Simulation summary

crystal  space group  method  result
trigonal CdHgSeTe  P3m1  Stillinger-Weber (force field)  unit cell volume 123.5 Å³; number of atoms in the cell 4
AgIn  P3m1  PBEsol  unit cell volume 81.06 Å³; number of formula units Z 2
tetragonal Hf3WO8 (hafnium tungsten oxide)  P-4m2  r2SCAN  unit cell volume (Z = 1) 128.1 Å³
Mn3Co2IrSi6  C2/m  r²SCAN-L  unit cell volume 265.2 Å³; number of formula units Z 2; volume per atom 11.05 Å³
tetragonal Ag3NiAl4 intermetallic  P4/mmm  PBEsol  unit cell volume (Z = 1) 119.5 Å³
tetragonal SrNi2B2N  I4/mmm  r2SCAN  unit cell volume 134.6 Å³; number of atoms in the cell 12; volume per atom 11.22 Å³
zincblende SiGe  F-43m  PET-OMAD-S (machine-learned potential)  unit cell volume 169.6 Å³; number of formula units Z 4; volume per atom 21.20 Å³
tetragonal PdCu4 intermetallic  P42/m  r2SCAN  unit cell volume (Z = 4) 244.4 Å³; volume per atom 12.22 Å³
LaCoF5  C2/c  r²SCAN+U  unit cell volume (28 atoms) 458.9 Å³; volume per atom 16.39 Å³
monoclinic GdCd4O(BO3)3  Cm  r2SCAN  unit cell volume (Z = 2) 433.1 Å³; volume per atom 12.03 Å³
monoclinic NbCu intermetallic  P2/m  r2SCAN  unit cell volume (6 atoms) 88.81 Å³
cubic disilver sulfide  Pn-3m  WC  unit cell volume 150.8 Å³; number of atoms in the cell 6